Computed values

[r2SCAN] rhombohedral NaWF7 (R3): unit cell volume (hexagonal axes, 27 atoms) = 398.5 Å³
[PET-OMat-S (machine-learned potential)] orthorhombic CdHg3Te4 (Amm2): conventional cell volume = 590.3 Å³, number of formula units Z = 2
[EAM (force field)] rhombohedral Ta2W4Mo (R-3m): cell volume (hexagonal axes) = 343.7 Å³, number of formula units Z = 3
[r2SCAN+rVV10] Ruddlesden-Popper K3Mn2F7: unit cell volume (Z = 2) = 369.1 Å³, volume per atom = 15.38 Å³
[PBEsol] SiSn (Pm-3m): cell volume V = 40.87 Å³, number of atoms in the cell = 2, volume per atom = 20.44 Å³
[r2SCAN] tetragonal Sr2NiZn7 (P-4m2): cell volume V = 194.2 Å³, number of atoms in the cell = 10
[r2SCAN+rVV10] triclinic Ag2Te4IBr (P1): unit cell volume = 261.0 Å³, number of formula units Z = 1
[r2SCAN] tetragonal Fe2AlSn (P4/mmm): unit cell volume (4 atoms) = 59.44 Å³
[r2SCAN] monoclinic Sc3CrN4 (P2/c) (remark: not the ground state): volume of the unit cell (16 atoms) = 172.6 Å³
[PET-OMAD-S (machine-learned potential)] V3Pt4 (I4/mmm): cell volume (Z = 2) = 200.0 Å³
[r2SCAN] Nb2Cr4Si5 (Ibam): unit-cell volume (44 atoms) = 576.8 Å³
[r2SCAN+rVV10] monoclinic KNaSi8 (Pm): unit cell volume = 633.6 Å³, number of formula units Z = 3